Computed values

Within r2SCAN, InPt₃Sc₄ (#123) is found to have a reflectivity at 450 nm of 27 %, a reflectivity at 550 nm of 32 %, a reflectivity at 633 nm of 49 % and a reflectivity at 650 nm of 52 %.